hexagonal SrZn5 (space group P6/mmm) by r2SCAN -> heat capacity C_v at 50 K 63.6 J/(mol K), heat capacity C_v at 100 K 115.2 J/(mol K), heat capacity C_v at 200 K 139.8 J/(mol K), heat capacity C_v at 298 K 145.2 J/(mol K), heat capacity C_v at 600 K 148.2 J/(mol K), heat capacity C_v at 1000 K 149.4 J/(mol K)
tetragonal LaPtAuAl2 (space group P4/nmm) by r2SCAN -> E_hull 0.0 meV per atom, crystal binding energy relative to isolated atoms 5.06 eV/atom, DOS at E_F 0.60 per eV per atom, bare Sommerfeld coefficient 7.05 mJ/(mol K²), volumetric mass density 9.62 g cm⁻³, ΔE_f with SOC -1.029 eV/atom
tetragonal BaCu2GaSn (space group P4/nmm) by r2SCAN -> E_hull 134 meV per atom, crystal binding energy relative to isolated atoms 3.47 eV/atom, DOS at E_F 0.49 per eV per atom, bare Sommerfeld coefficient 5.75 mJ/(mol K²), volumetric mass density 6.84 g cm⁻³, ΔE_f with SOC -0.282 eV/atom
triclinic Bi2ZnF12 (space group P-1) by r2SCAN+rVV10 -> S_vib(50 K) 45 J/(mol K), S_vib(100 K) 134 J/(mol K), S_vib(200 K) 288 J/(mol K), S_vib(298 K) 405 J/(mol K), S_vib(600 K) 644 J/(mol K), S_vib(1000 K) 828 J/(mol K)
NaInGe (space group F-43m) by r2SCAN -> E_hull 14 meV per atom, crystal binding energy relative to isolated atoms 2.66 eV/atom, DOS at E_F 0.011 per eV per atom, bare Sommerfeld coefficient 0.09 mJ/(mol K²), volumetric mass density 4.86 g cm⁻³
monoclinic Y4NiAl (space group P21/m) by r2SCAN -> E_hull 80 meV per atom, crystal binding energy relative to isolated atoms 4.36 eV/atom, DOS at E_F 0.80 per eV per atom, bare Sommerfeld coefficient 11.34 mJ/(mol K²), volumetric mass density 4.78 g cm⁻³
CrMn2Pd9 (space group P4/mmm) by r2SCAN -> E_hull 7 meV per atom, crystal binding energy relative to isolated atoms 4.19 eV/atom, DOS at E_F 0.94 per eV per atom, bare Sommerfeld coefficient 26.6 mJ/(mol K²), volumetric mass density 10.46 g cm⁻³
LiInSi2O6 clinopyroxene by r2SCAN -> heat capacity C_v at 50 K 18 J/(mol K), heat capacity C_v at 100 K 58 J/(mol K), heat capacity C_v at 200 K 124 J/(mol K), heat capacity C_v at 298 K 165 J/(mol K), heat capacity C_v at 600 K 218 J/(mol K), heat capacity C_v at 1000 K 237 J/(mol K)
Y3VCo8 (space group R3m) by r2SCAN -> E_hull 85 meV per atom, crystal binding energy relative to isolated atoms 4.63 eV/atom, DOS at E_F 0.91 per eV per atom, bare Sommerfeld coefficient 25.7 mJ/(mol K²), volumetric mass density 7.30 g cm⁻³
KNaNbOF5 (space group P4/nmm) by r2SCAN -> S_vib(50 K) 30.6 J/(mol K), S_vib(100 K) 87.3 J/(mol K), S_vib(200 K) 184.5 J/(mol K), S_vib(298 K) 255.6 J/(mol K), S_vib(600 K) 398.7 J/(mol K), S_vib(1000 K) 509.4 J/(mol K)
monoclinic HoWO4Cl (space group C2/m) by r2SCAN -> heat capacity C_v at 50 K 37.1 J/(mol K), heat capacity C_v at 100 K 78.4 J/(mol K), heat capacity C_v at 200 K 119.0 J/(mol K), heat capacity C_v at 298 K 137.2 J/(mol K), heat capacity C_v at 600 K 161.0 J/(mol K), heat capacity C_v at 1000 K 169.4 J/(mol K)
RbScAu2Sb2 (space group P-3m1) by r2SCAN+rVV10 -> E_hull 0.0 meV per atom, crystal binding energy relative to isolated atoms 3.70 eV/atom, DOS at E_F 0.25 per eV per atom, bare Sommerfeld coefficient 3.48 mJ/(mol K²), volumetric mass density 7.78 g cm⁻³, ΔE_f with SOC -0.670 eV/atom